Calculated properties

We ran DFT (r2SCAN) on TmFe4Si2 (Pnnm) and found that its net magnetisation without the 4f contribution is 9.02 μB per formula unit, its magnetization μ₀M without 4f moments is 1.08 T and its percent spin polarization at the Fermi level excluding 4f moments is 33.